Simulation summary

In6 O12 Ra1 Sr2 (space group P-6, #174) by r2SCAN shifted to the HSE06 gap => n(0) 2.00, ε∞ 3.99, refractive index at 589 nm 2.05, birefringence Δn at long wavelengths 0.035, birefringence Δn at 589 nm 0.034, constringence 27
C12H19BO4 (space group P-1, #2) by r2SCAN+rVV10 shifted to the HSE06 gap => n(0) 1.67, ε∞ 2.79, refractive index at 589 nm 1.70, birefringence Δn at long wavelengths 0.256, birefringence Δn at 589 nm 0.295, constringence 27
Ca1 Ge3 Se4 (space group Pm, #6) by r2SCAN+rVV10 shifted to the HSE06 gap => n(0) 3.88, ε∞ 15.1, refractive index at 589 nm 4.68, birefringence Δn at long wavelengths 0.577, birefringence Δn at 589 nm 0.769, direct absorption edge (α = 1 μm⁻¹) 1.06 eV
LaFe3(BO3)4 (space group R32) by r2SCAN+U shifted to the HSE06 gap => n(0) 1.93, ε∞ 3.74, refractive index at 589 nm 1.99, birefringence Δn at long wavelengths 0.083, birefringence Δn at 589 nm 0.093, constringence 22
F6 K1 Si1 Tl1 (space group P312, #149) by r2SCAN shifted to the HSE06 gap + SOC => n(0) 1.47, ε∞ 2.16, refractive index at 589 nm 1.48, birefringence Δn at long wavelengths 0.008, birefringence Δn at 589 nm 0.008, constringence 49
Ce2 Hf1 N6 Np1 (space group P21/c, #14) by r2SCAN shifted to the HSE06 gap => n(0) 3.28, ε∞ 10.8, refractive index at 589 nm 4.26, birefringence Δn at long wavelengths 0.177, birefringence Δn at 589 nm 0.291, direct absorption edge (α = 1 μm⁻¹) 2.10 eV
Pb3 S1 Te2 (space group Immm, #71) by r2SCAN+rVV10 shifted to the HSE06 gap => n(0) 4.40, ε∞ 19.4, refractive index at 589 nm 6.35, birefringence Δn at long wavelengths 0.036, birefringence Δn at 589 nm 0.641, direct absorption edge (α = 1 μm⁻¹) 1.20 eV
C13H13NO2S (space group P-1, #2) by r2SCAN+rVV10 shifted to the HSE06 gap => n(0) 1.82, ε∞ 3.32, refractive index at 589 nm 1.90, birefringence Δn at long wavelengths 0.538, birefringence Δn at 589 nm 0.657, constringence 13
Br8 Hg1 Na3 Tl3 (space group R-3m, #166) by r2SCAN+rVV10 shifted to the HSE06 gap => n(0) 1.97, ε∞ 3.87, refractive index at 589 nm 2.04, birefringence Δn at long wavelengths 0.070, birefringence Δn at 589 nm 0.081, constringence 18
Ag2 Cl7 Zn2 (space group C2/m, #12) by r2SCAN+rVV10 shifted to the HSE06 gap => n(0) 2.88, ε∞ 8.31, refractive index at 589 nm 1.54, birefringence Δn at long wavelengths 1.567, birefringence Δn at 589 nm 0.401, direct absorption edge (α = 1 μm⁻¹) 0.62 eV
B1 N4 P1 Si1 (space group R3, #146) by r2SCAN shifted to the HSE06 gap => n(0) 1.85, ε∞ 3.42, refractive index at 589 nm 1.88, birefringence Δn at long wavelengths 0.005, birefringence Δn at 589 nm 0.009, constringence 45
F2 H4 N2 Si1 (space group C2/m, #12) by r2SCAN+rVV10 shifted to the HSE06 gap => n(0) 1.57, ε∞ 2.46, refractive index at 589 nm 1.58, birefringence Δn at long wavelengths 0.019, birefringence Δn at 589 nm 0.021, constringence 94
Ge1 Ni1 O3 (space group Pmma, #51) by r2SCAN+U shifted to the HSE06 gap => n(0) 1.91, ε∞ 3.66, refractive index at 589 nm 1.95, birefringence Δn at long wavelengths 0.045, birefringence Δn at 589 nm 0.040, constringence 30
Br4 K2 Na1 Tl1 (space group P2/m, #10) by r2SCAN+rVV10 shifted to the HSE06 gap => n(0) 1.78, ε∞ 3.18, refractive index at 589 nm 1.83, birefringence Δn at long wavelengths 0.021, birefringence Δn at 589 nm 0.024, constringence 25
Nd2 Rb3 Tb1 Te6 (space group C2/m, #12) by r2SCAN+rVV10 shifted to the HSE06 gap => n(0) 2.48, ε∞ 6.15, refractive index at 589 nm 2.80, birefringence Δn at long wavelengths 0.167, birefringence Δn at 589 nm 0.313, direct absorption edge (α = 1 μm⁻¹) 2.70 eV
C13H14N2 (space group P-1, #2) by r2SCAN+rVV10 shifted to the HSE06 gap => n(0) 1.79, ε∞ 3.20, refractive index at 589 nm 1.85, birefringence Δn at long wavelengths 0.356, birefringence Δn at 589 nm 0.422, constringence 17
F8 Ni2 Yb1 (space group C2, #5) by r2SCAN+U shifted to the HSE06 gap => n(0) 1.74, ε∞ 3.03, refractive index at 589 nm 2.02, birefringence Δn at long wavelengths 0.244, birefringence Δn at 589 nm 0.577, direct absorption edge (α = 1 μm⁻¹) 2.03 eV
F9 K3 Na1 Pd2 (space group P-3m1, #164) by r2SCAN shifted to the HSE06 gap => n(0) 2.19, ε∞ 4.78, birefringence Δn at long wavelengths 0.866, birefringence Δn at 589 nm 2.814, direct absorption edge (α = 1 μm⁻¹) 1.34 eV
As2 Ba1 (space group Pc, #7) by r2SCAN+rVV10 shifted to the HSE06 gap => n(0) 3.44, ε∞ 11.9, refractive index at 589 nm 3.86, birefringence Δn at long wavelengths 0.607, birefringence Δn at 589 nm 0.675, direct absorption edge (α = 1 μm⁻¹) 0.94 eV
Cd1 Co1 F6 Sr1 (space group P-31c, #163) by r2SCAN+U shifted to the HSE06 gap => n(0) 1.49, ε∞ 2.21, refractive index at 589 nm 1.50, birefringence Δn at long wavelengths 0.023, birefringence Δn at 589 nm 0.024, constringence 71
LiTlPuCl6 (space group P-31c) by r2SCAN+rVV10 shifted to the HSE06 gap => n(0) 1.89, ε∞ 3.57, refractive index at 589 nm 2.08, birefringence Δn at long wavelengths 0.039, birefringence Δn at 589 nm 0.327, direct absorption edge (α = 1 μm⁻¹) 2.04 eV
Mg6NiCrO8 (space group P4/mmm) by r2SCAN+U shifted to the HSE06 gap => n(0) 1.89, ε∞ 3.56, refractive index at 589 nm 1.98, birefringence Δn at long wavelengths 0.243, birefringence Δn at 589 nm 0.407, constringence 8.5
Rb3Ac3PuO8 (space group R-3m) by r2SCAN shifted to the HSE06 gap => n(0) 1.78, ε∞ 3.16, refractive index at 589 nm 1.81, birefringence Δn at long wavelengths 0.104, birefringence Δn at 589 nm 0.116, constringence 37
SnS2O6F2 (space group P21/c) by r2SCAN+rVV10 shifted to the HSE06 gap => n(0) 1.69, ε∞ 2.85, refractive index at 589 nm 1.71, birefringence Δn at long wavelengths 0.041, birefringence Δn at 589 nm 0.044, constringence 40
As1 Cd4 P2 Rb1 (space group R-3m, #166) by r2SCAN+rVV10 shifted to the HSE06 gap => n(0) 3.39, ε∞ 11.5, refractive index at 589 nm 4.48, birefringence Δn at long wavelengths 0.432, birefringence Δn at 589 nm 0.459, direct absorption edge (α = 1 μm⁻¹) 0.57 eV
post-perovskite Al2O3 by r2SCAN shifted to the HSE06 gap => n(0) 1.77, ε∞ 3.13, refractive index at 589 nm 1.78, birefringence Δn at long wavelengths 0.025, birefringence Δn at 589 nm 0.026, constringence 83 [measured: Al2O3 (sapphire, R-3c): refractive index = 1.76 (birefringent), electronic permittivity = 3.071 (single crystal, extrapolated from visible refractive index, refractive index dispersion), size of the birefringence = 0.008 (single crystal, at 1053 nm)]
YAlO2S (space group P4mm) by r2SCAN shifted to the HSE06 gap => n(0) 2.05, ε∞ 4.22, refractive index at 589 nm 2.10, birefringence Δn at long wavelengths 0.026, birefringence Δn at 589 nm 0.029, constringence 32
C3H11ClNOP (space group P-1) by r2SCAN+rVV10 shifted to the HSE06 gap => n(0) 1.60, ε∞ 2.55, refractive index at 589 nm 1.61, birefringence Δn at long wavelengths 0.032, birefringence Δn at 589 nm 0.034, constringence 57
C17H20N2O (space group P1, #1) by r2SCAN+rVV10 shifted to the HSE06 gap => n(0) 1.75, ε∞ 3.06, refractive index at 589 nm 1.79, birefringence Δn at long wavelengths 0.196, birefringence Δn at 589 nm 0.228, constringence 23
Ca1 K2 S4 Sn2 (space group C2/m, #12) by r2SCAN+rVV10 shifted to the HSE06 gap => n(0) 2.45, ε∞ 6.01, refractive index at 589 nm 2.87, birefringence Δn at long wavelengths 0.456, birefringence Δn at 589 nm 1.136, direct absorption edge (α = 1 μm⁻¹) 1.68 eV
O12 Ta1 Ti5 (space group C2/m, #12) by r2SCAN+U shifted to the HSE06 gap => n(0) 2.61, ε∞ 6.81, birefringence Δn at long wavelengths 0.619, birefringence Δn at 589 nm 1.079, direct absorption edge (α = 1 μm⁻¹) 1.01 eV, calculated excess of the optical onset over the energy gap 0.31 eV
Rb2 Sc2 Te6 U1 (space group C2/m, #12) by r2SCAN+rVV10 shifted to the HSE06 gap => n(0) 2.56, ε∞ 6.53, refractive index at 589 nm 3.04, birefringence Δn at long wavelengths 0.329, direct absorption edge (α = 1 μm⁻¹) 1.71 eV